C₁₆H₁₆Np [P2₁/c] was studied in r2SCAN+rVV10, where its volume equals 9.3 Å³ per atom.

Within r2SCAN+rVV10, Ca₃SnSe₂S₂ [P4/mmm] is found to have a net moment of 0.00 μB per atom.

Within HSE06, P vacancy in AlSiP3 [Pnma] (site 8d at 0.11 0.06 0.61) is found to have a transition level above valence band (+1/0) of 0.54 eV, a transition level below conduction band (+1/0) of 0.33 eV, a transition level above valence band (0/-1) of 0.85 eV and a transition level below conduction band (0/-1) of 0.03 eV.

MgO [Fm-3m] was studied in HSE06+D3, where its Debye temperature equals 992 K. In experiments on it, the Debye temperature is 946 K (limit as T approaches 0 K).